Cs2MgGe3Se8 (P2_12_12_1) by BEEF-vdW => calculated smallest direct band-gap energy Eg,dir 1.50 eV [experimental value: band gap 2.04 eV (orthorhombic)]
Fe5NiGa2 (I4/mmm) by r²SCAN+rVV10 => density of states within about 0.2 eV of the Fermi energy 0.545 states/eV per atom, spin polarization near EF -55.68 %, largest local spin magnetic moment μ_spin 2.677 μB
Tl2Ni(SeO3)2 (C2/m) by r²SCAN+U+rVV10 => Se 4p PDOS per atom integrated over occupied states 2.1, mean energy of the filled selenium 4p states measured from the valence band edge -5.32 eV, O 2p PDOS per atom integrated over occupied states 4.9, mean energy of the filled oxygen 2p states measured from the valence band edge -3.22 eV
Hf2ZrNi2Pd2As4 (Pm) by DFT-r2SCAN => Hf 5d PDOS per atom integrated over occupied states 3.1, barycentre of the filled part of the Hf 5d band referenced to the Fermi energy -3.37 eV, Zr 4d PDOS per atom integrated over occupied states 3.1, barycentre of the filled part of the Zr 4d band referenced to the Fermi energy -3.03 eV, Ni 3d PDOS per atom integrated over occupied states 8.9, barycentre of the filled part of the Ni 3d band referenced to the Fermi energy -2.40 eV
C6H14N4S2 (P-1) by r²SCAN+rVV10 shifted to the HSE06 gap => refractive index for 589 nm light polarised at an angle of 57° to the a-axis 1.60, refractive index at 589 nm at 23° to the c axis 1.81, refractive index for 589 nm light polarised at an angle of 33° to the a-axis 1.83
K3LiPb2O6 (C2/m) by DFT-r2SCAN => formation enthalpy -1.5 eV atom⁻¹
Sc2Ni4Ga3 (Cmce) by DFT-r2SCAN => lightness in the CIE L*a*b* color space 78, a* (CIELAB colour) 2, CIELAB yellow-blue coordinate b* 6, chroma C* 6
Ba2Zn3Al5 (P-4m2) by DFT-r2SCAN => rigidity modulus 32.6 GPa, E 81.2 GPa, ν 0.24, density 4.42 g/cm³, K 52.9 GPa, universal elastic anisotropy (AU) 0.37
RbNa2Tl4I7 (I4/mmm), interstitial H by the study of a defect (r²SCAN, against HSE06's band edges) => defect formation energy E_f (EF at midgap, most favorable chemical potentials) 1.99 eV, ΔE_form(H_i, q = +1) at the VBM 0.80 eV
CoHC5O4 (C2/m) by DFT-r2SCAN => net magnetization 0.3 μB per atom
K2LiNbO4 (C2/m) by DFT-r2SCAN => E_above_hull 7 meV per atom, energy of cohesion 5.10 eV atom⁻¹, density 2.98 g/cm³
1T-tantalum(IV) selenide, -1% uniaxial strain along [1-100] by r²SCAN+D3(BJ) => lowest optical-branch frequency at the BZ center (negative for an imaginary mode) 153.7 cm^-1
CuIr2O6 (P42/mnm) by DFT-r2SCAN => volume 10 Å³/atom
Sr2Mg (I4/mmm) by DFT-r2SCAN => unscreened intraband plasma energy 3.87 eV, energy of the lowest plasmon mode 7.97 eV, plasmonic FOM (−Re ε/Im ε) at 633 nm 1.2, solar absorptance at zero transmittance 33 %, visible light transmittance of a 10 nm film 58 %, hyperbolic bandwidth 0.00 eV
SrMgZn2F8 (Cmmm) by DFT-r2SCAN => rigidity modulus 31.7 GPa, E 85.1 GPa, ν 0.34, density 4.19 g/cm³, K 89.6 GPa, universal elastic anisotropy (AU) 3.5
Sr3LaNb3O12 (R3) by DD-r²SCANH with spin-orbit coupling => calculated electronic band gap 5.5 eV
Fm-3m ThP(100) on P63/mmc Li3As(10-11) by r²SCAN+rVV10 => shortest interatomic distance across the interface 2.51 Å, potential step due to the interface dipole 0.88 eV
(11-20)-oriented Sc3Rh4Cu surface (R-3m), Sc3Rh4Cu-terminated, with Sc3Rh4Cu beneath by DFT-r2SCAN => direction-averaged surface stress (tensile positive) 2.1 N/m
BaAg2GeSe4 (I222), aluminum at the germanium position by DFT-HSE06 => (0/−) CTL above the VBM 0.04 eV, (0/−) CTL below the CBM 0.89 eV
SrCuSb2 (P4/nmm) by r²SCAN+rVV10 => ratio of absorption cross-section to particle volume for a small sphere suspended in water at wavelengths of 400 to 700 nm 25 μm²/μm³, ratio of absorption cross-section to particle volume for a small sphere suspended in water at wavelengths of 700 to 1350 nm 5.5 μm²/μm³
(110)-oriented La4YSe5 surface (I4/mmm), 6.0 Å film by vdW-DF2 => density of states within about 0.2 eV of the Fermi energy 0.521 states/eV per atom
La2MgRh3As4 (P-4m2) by DFT-r2SCAN => ratio of absorption cross-section to particle volume for a small sphere suspended in water at wavelengths of 400 to 700 nm 16 μm²/μm³, ratio of absorption cross-section to particle volume for a small sphere suspended in water at wavelengths of 700 to 1350 nm 8.9 μm²/μm³
Cu2MoO5 (C2/m) by DFT-r2SCAN => formation enthalpy -1.4 eV atom⁻¹
Cu3TaTe3Se (R3m) by HSE06+SOC => Seebeck coefficient at zero doping and 900 K with 1/τ(E) ∝ DOS(E) 854 μV K⁻¹